PBEsol+U run on Ag₃P₂O₇ [Imma] finished: optical dielectric constant = 5.61, ε_ion = 4.62, RI = 2.37, birefringence magnitude = 0.115, optical reflectivity at photon energies below E_g = 0.165, electronic polarisability = 25.0 Å³ per formula unit
r²SCAN+rVV10 run on AgTi₂Te₄ [P-1] finished: stiffness coefficient c11 = 82.2 GPa, stiffness coefficient c12 = 32.6 GPa, stiffness coefficient c13 = 32.6 GPa, stiffness coefficient c22 = 90.8 GPa, stiffness coefficient c23 = 32.3 GPa, stiffness coefficient c33 = 60.1 GPa
PBEsol run on TaVW₄ [P4/mmm], neutral Ta-on-W antisite defect (Ta_{W}) (next to 4 Ta, 1 V and 9 W), 24 atoms per supercell finished: D(E) averaged from about 0.4 eV below to about 0.4 eV above E_F = 0.533 states/eV per atom
HSE06 run on C₂₁H₁₇ClFN₃O₂ [P1] finished: calculated band gap E_g = 4.4 eV